First-principles data

Calculations on OsSe2 in Pa-3 with r2SCANh yield a unit cell volume of 211.1 Å³ and a number of formula units Z of 4. Calculations on intermetallic Ca$_{2}$RhPdZn in Cm with DFT (r2SCAN) yield a unit cell volume of 205.9 Å³ and a number of formula units Z of 2. With DFT (LDA), we obtain for Pt$_{2}$Se$_{3}$Te in P3m1 a unit cell volume of 125.0 Å³ and a number of formula units Z of 1. With DFT (r2SCAN), we obtain for CaMnGe (calcium manganese germanide) in P$\bar{6}$2m a unit cell volume of 188.8 Å³ and a number of atoms in the cell of 9. With DFT (LDA), we obtain for CdMgAl$_{4}$O$_{8}$ (cadmium magnesium aluminum oxide) in F$\bar{4}$3m a unit cell volume (56 atoms) of 549.9 Å³. Calculations on Sn2Si3GeC4 in P3m1 with SevenNet-0 (machine-learned potential) yield a unit cell volume of 145.3 Å³ and a number of formula units Z of 1. With DFT (r2SCAN), we obtain for intermetallic Co$_{3}$Sn$_{7}$ in Im$\bar{3}$m a unit cell volume of 771.2 Å³, a number of formula units Z of 4 and a volume per atom of 19.28 Å³. With DFT-PBEsol, we obtain for TaCrFe2Ir12 in Pmm2, #25 (remark: not the ground state) a unit cell volume of 221.1 Å³ and a number of formula units Z of 1. Calculations on BiSb$_{2}$Te$_{3}$ in P$\bar{3}$m1 with hybrid DFT (HSE06) yield a unit cell volume of 407.6 Å³ and a number of formula units Z of 2. Calculations on Cs$_{2}$LuScSe$_{4}$ (cesium lutetium scandium selenide) in R$\bar{3}$m with HSEsol yield a unit cell volume (hexagonal axes) of 701.3 Å³ and a number of atoms in the cell of 24. Calculations on intermetallic IrNiAg$_{2}$Al$_{6}$ in Amm2 with PET-OMat-S (machine-learned potential) yield a unit cell volume of 301.2 Å³ and a number of formula units Z of 2. With r2SCAN+rVV10, we obtain for FeSeBr$_{7}$ in Pc a unit cell volume (18 atoms) of 599.6 Å³. With PET-OMat-S (machine-learned potential), we obtain for LiGeP in R3m a unit cell volume (hexagonal axes) of 168.9 Å³ and a number of formula units Z of 3. With hybrid DFT (HSE06), we obtain for intermetallic PtPdAuGa in P4mm a unit cell volume of 61.44 Å³ and a number of atoms in the cell of 4. Calculations on RuNbO$_{4}$ (ruthenium niobium oxide) in Cmmm with DFT-PBE yield a unit cell volume (Z = 2) of 137.5 Å³ and a volume per atom of 11.45 Å³. With DFT-PBE, we obtain for PtNiGe in I-4m2 a unit cell volume of 92.89 Å³ and a number of formula units Z of 2.